First-principles data

- Sr2Pd2Al (space group Fdd2): r2SCAN rms displacement along one axis at 0 K (Sr) 0.046 Å, rms displacement along one axis at 0 K (Pd) 0.044 Å, rms displacement along one axis at 0 K (Al) 0.057 Å
- marcasite-type RuAs2 (space group Pnnm): r2SCAN rms displacement along one axis at 0 K (Ru) 0.030 Å, rms displacement along one axis at 0 K (As) 0.035 Å
- Rb2TlBi (space group P21/m): r2SCAN+rVV10 rms displacement along one axis at 0 K (Rb) 0.059 Å, rms displacement along one axis at 0 K (Tl) 0.046 Å, rms displacement along one axis at 0 K (Bi) 0.044 Å
- MnPSe3 (space group R-3): r2SCAN+rVV10 rms displacement along one axis at 0 K (Mn) 0.054 Å, rms displacement along one axis at 0 K (P) 0.047 Å, rms displacement along one axis at 0 K (Se) 0.045 Å
- Li5CrBr8 (space group Cmmm): r2SCAN+U rms displacement along one axis at 0 K (Li) 0.110 Å, rms displacement along one axis at 0 K (Cr) 0.045 Å, rms displacement along one axis at 0 K (Br) 0.050 Å
- ordered CaSe0.25S0.75 (space group P2/c): r2SCAN rms displacement along one axis at 0 K (Ca) 0.051 Å, rms displacement along one axis at 0 K (Se) 0.042 Å, rms displacement along one axis at 0 K (S) 0.052 Å
- chalcopyrite ZnSiSb2: r2SCAN+rVV10 rms displacement along one axis at 0 K (Zn) 0.049 Å, rms displacement along one axis at 0 K (Si) 0.051 Å, rms displacement along one axis at 0 K (Sb) 0.039 Å
- delta′-NbN (space group P63/mmc): r2SCAN rms displacement along one axis at 0 K (Nb) 0.028 Å, rms displacement along one axis at 0 K (N) 0.049 Å